formula & space group & method & remark & result \\
\hline
Pd2Ge & No. 62 & PET-OMat-S (machine-learned potential) & doubtful: it relaxed to a cell whose proportions differ from the given one's by over 8% & unit cell volume (Z = 4) 186.0 Å³ \\
BaSrCmNbO6 & No. 2 & DFT (r2SCAN) & - & cell volume (20 atoms) 303.8 Å³ \\
BaAg2Se2 & No. 141 & DFT (PBEsol) & - & unit-cell volume 565.0 Å³; number of formula units Z 4 \\
monoclinic dilithium hexafluorozirconate & No. 14 & DFT (r2SCAN) & - & conventional cell volume 380.5 Å³; number of formula units Z 4; volume per atom 10.57 Å³ \\